trigonal Ba₃HfTi₂O₉ in P-3m1
functional: a symmetry test for piezoelectricity
(e31,f²/ε)_max: 0.0 GPa
piezoelectric d coefficient for hydrostatic loading: 0.0 pC/N
maximum shear piezoelectric coefficient: 0.0 pC/N
highest piezoelectric coupling k² for thickness-shear vibration: 0.0 %